MgHgSi2P4 (space group I-4, #82), V_Si, site 2d at 0 0.5 0.75 / r2SCAN with HSE06 band edges (remark: further charges may be stable) / PL band width W(300 K) for electron capture by the +2 state 0.36 eV
TaSi2 on top of diamond(001) / r2SCAN with HSE06 band edges (remark: this method failed its lab check) / electron injection barrier 4.29 eV / hole injection barrier 1.01 eV
Sc5Bi3N (space group P6_3/mcm, #193) / DFT-r2SCAN / theoretical bandgap 0.00 eV
MnCo2Ge (space group P4/mmm, #123) / PET-OMat-S (machine-learned potential) / bulk modulus 178 GPa
RbNaIn2Br4 (space group P2/m) / DFT-HSE06 / theoretical bandgap 2.91 eV
MnScInF6 (space group P312) / r2SCAN+U / mean local plus induced spin moment per Mn atom 5 μ_B
ZnNiCoF6 (space group P-31c) / r2SCAN+U and HSE06 / max. polar LO freq. 518 cm^-1
BaSn(AsO4)2 (space group C2/m, #12) / DFT-r2SCAN / V_zz(Ba) -14.8 ×10²¹ V/m² / (V_xx − V_yy)/V_zz at the Ba site 0.02 / modulus of the barium nuclear quadrupole coupling e²Qq/h 84.6 MHz / highest-frequency Ba NQR line 42.3 MHz / V_zz(Sn) -4.69 ×10²¹ V/m² / (V_xx − V_yy)/V_zz at the Sn site 0.11
La2Mn3Ge5 (space group Ibam, #72) / DFT-r2SCAN / minimum manganese–germanium bond distance d_min 2.50 Å / minimum lanthanum–germanium bond distance d_min 3.08 Å
Sc3Si5 on top of CdTe(001) / r2SCAN with HSE06 band edges (remark: this method failed a lab check: a barrier's change between two contacts on one III–V crystal; this method failed a lab check: a barrier's change between two nitrides or other such compounds on Si or Ge) / electron injection barrier 0.235 eV / hole injection barrier 1.01 eV
SnMoF6 (space group C2/m, #12) / r2SCAN+U / energy above the convex hull 144 meV per atom / mass density 3.65 g cm⁻³ / formation enthalpy with spin-orbit coupling -2.558 eV/atom
Rb2In2(Te4O10)(TeO3)2 (space group P-1, #2), V_O, site 2i at 0.27 0.89 0.15 / r2SCAN with HSE06 band edges (remark: further charges may be stable) / (2+/+) charge transition level above the VBM 1.89 eV / (2+/+) charge transition level below the CBM 2.42 eV / (+/0) charge transition level above the VBM 2.21 eV / (+/0) charge transition level below the CBM 2.09 eV